Calculated properties

## NaAgSe [P63/mmc]
r²SCAN0 results
theoretical Eg: 1.62 eV

## Rh6Al2B(111) slab [Fm-3m], thickness t = 9.0 Å
HSE results
theoretical Eg: 0.00 eV

## HfSn3O5 [P21/c]
r²SCAN+rVV10 results
theoretical Eg: 1.12 eV

## ordered Fe2Co3Al0.5Ga0.5 [C2/m]
GGA-PBEsol results
theoretical Eg: 0.00 eV